DFT results

amorphous SiO2–La2O3–Al2O3 (67.5 mol% SiO2, 23.8 mol% La2O3, 8.6 mol% Al2O3)
functional: r2SCAN+rVV10
remark: a learned potential made the glass
average Born effective charge of Al: 2.76 e
average Born effective charge of La: 3.96 e
average Born effective charge of O: -1.94 e
average Born effective charge of Si: 3.19 e